First-principles data

TiRh4Al5(110) (P4/mmm), 6.3 Å thick film; HSE06; calculated electronic band gap: 0.00 eV
Co4InGe3(11-20) (R3); r2SCAN; surface energy: 1.19 J/m²
La5RuSn2 (Pbam); r2SCAN; number of electrons in occupied 5d states per La atom: 2.1; centre of gravity of the occupied La 5d states with respect to the Fermi energy: -1.62 eV; number of electrons in occupied 4f states per La atom: 0.2; centre of gravity of the occupied La 4f states with respect to the Fermi energy: -1.41 eV; number of electrons in occupied 4d states per Ru atom: 7.4; centre of gravity of the occupied Ru 4d states with respect to the Fermi energy: -2.11 eV
BaZnSn2S6 (C2/c); r2SCAN+rVV10 shifted to the HSE06 gap; refractive index at 589 nm at 14° to the c axis: 2.55; index of refraction for b-polarized light (589 nm): 2.58; index of refraction at 589 nm along a principal axis tilted 12° from a: 2.75
Cu3O4 (C2/m); r2SCAN+U+rVV10; ρ_calc: 5.92 g/cm3; energy relative to the most stable decomposition products: 134 meV/atom; D(EF): 0.16 per eV per atom
zinc-blende BeTe (110)/rhombohedral CuInO2 (11-20) interface; r2SCAN+rVV10; ideal work of separation (W_sep): 1.02 J/m²; shortest nearest-neighbour distance across the interface: 1.51 Å; interface dipole barrier: 0.77 eV
a-Zr0.67Al0.33OxNy (N/(N+O) = 0.49); r2SCAN+rVV10 (remark: a learned potential made the glass; this method failed its lab check; its conductivities tend to be low); harmonic (Allen-Feldman) thermal conductivity at 600 K: 1.17 W/m-K
ordered GaSb0.5P0.5(100) (P-4m2); r2SCAN; surface energy: 0.62 J/m²
RbMgInCl6 (P312); PBEsol; min. optical phonon freq. at Γ (imag. as negative): 56.42 cm⁻¹; one-third of the trace of the high-frequency dielectric tensor: 2.711; mean long-wavelength refractive index: 1.647; ne − no: -0.101
Pd5Cu2Sn (I4/mmm); r2SCAN; density of states at the Fermi energy including spin-orbit interaction: 0.39 per eV per atom
B2 TiTc; r2SCAN; position of the reflectivity dip: 700 nm; R at the reflectance dip: 42 %
Ag (111) coating on polar orthorhombic hafnia-structured HfO2 (210); r2SCAN+rVV10 (remark: this method failed a lab check: a work of adhesion's change between two substrates); separation work: 0.88 J/m²; min(W_sep, 2γ_metal): 0.88 J/m²; contact angle θ: 107 deg
BAl3P3As (Pm); r2SCAN (remark: doubtful); electron effective mass m*: 0.30 m0
Co3Ge2Se2 (R-3m); MACE-MPA-0 (machine-learned potential); K0: 105 GPa
BaTa4O6 (P4/mmm); r2SCAN; L*: 68; CIELAB a*: -2; b* value: 0.00; metric chroma C*ab: 2
ordered AlI0.5Br0.5 (C2/m); evGW@r2SCAN; calculated electronic band gap: 1.66 eV